First-principles data

[RPA+ on HSE06's orbitals] rock-salt NaCl, Schottky defect: formation energy with the defects far apart and fully ionised = 2.31 eV
[HSE06] melt-quenched amorphous Si42.86N57.14, Cl_N defect, arithmetic mean over sites, Fermi level at E_V, with respect to molecular Cl2 and molecular N2 (remark: this method failed its lab check in oxides; a learned potential made the glass; a lower structure may be missing): formation energy for q = +2 = 0.31 eV, formation energy for q = +1 = 2.40 eV, formation energy for q = 0 = 3.41 eV